Computed values

[DFT-r2SCAN] cotunnite-type thorium dioxide: mean electron mass = 1.80 electron masses
[DFT-r2SCAN] Be₃Si₃O₆N₂ (R3): lowest optical vibration = 175 cm⁻¹, width of negative permittivity between 770 and 1250 cm⁻¹ = 153 cm⁻¹
[r2SCAN+rVV10] amorphous Al60Si22Ti18 oxide (remark: a learned potential made the glass): Cahill-Pohl minimum thermal conductivity at 300 K = 1.2 W/(m K), Cahill-Pohl minimum thermal conductivity at high temperature = 1.5 W/(m K), longitudinal speed of sound = 6.70 km/s, transverse speed of sound = 3.71 km/s
[DFT-r2SCAN] LaMnRuC₂ (I-4m2): volume = 13.9 Å³ per atom
[DFT-HSE06] LiNdGe (P-62m), positive charge carriers (holes): Seebeck coefficient at 900 K (doping 1e+18 per cm³) = -32 μV/K, Seebeck coefficient at 900 K (doping 1e+21 per cm³) = 119 μV/K
[DFT-r2SCAN] V₂GeC MAX phase: bulk modulus = 196 GPa [measured: bulk modulus = 165 GPa (MAX phase)]
[r2SCAN+rVV10 with HSE06 band edges] 3R-tungsten diselenide (R3m), Br on the Se site, 3a site, fractional coordinates 0, 0, 0.42, growth limit where the defect forms most readily: formation energy with Fermi level at valence band top (charge +1) = 0.78 eV, formation energy with Fermi level at valence band top (charge 0) = 2.14 eV
[HSE12] tetragonal strontium hafnate (I4/mcm): computed widest gap near the Fermi level = 6.209 eV, computed gap between filled and empty levels = 6.209 eV [measured: SrHfO3 (cubic perovskite, Pm-3m): band gap = 6.1 eV]
[r2SCAN with HSE06 band edges] Bi₃SbO₇ (P-1), F on the O site, Wyckoff 2i, x = 0.47, y = 0.38, z = 0.18, growth conditions giving the defect its lowest formation energy: formation energy with Fermi level in mid gap = -0.05 eV
[r2SCAN with spin–orbit coupling] Mn₂RhCu (Pmm2): orbital moments (spins along a, Rh) = -0.007 μB, orbital moments (spins along a, Cu) = 0.005 μB, orbital moments (spins along b, Rh) = 0.007 μB, orbital moments (spins along b, Cu) = 0.005 μB
[DFT-r2SCAN] Ir₄CuIn₄ (Imm2): density = 12.91 g/cm³, energy above competing phases = 142 meV/atom, cohesive energy = 4.71 eV/atom, states at Fermi level = 0.50 per eV per atom
[r2SCAN with HSE06 band edges] Er₃CuSnS₇ (P6₃), missing Sn atom (remark: further charges may be stable; 4f levels left out): transition level above valence band (+2/0) = 0.78 eV, transition level below conduction band (+2/0) = 1.70 eV, transition level above valence band (0/-2) = 1.26 eV, transition level below conduction band (0/-2) = 1.23 eV, transition level above valence band (-3/-4) = 1.93 eV, transition level below conduction band (-3/-4) = 0.56 eV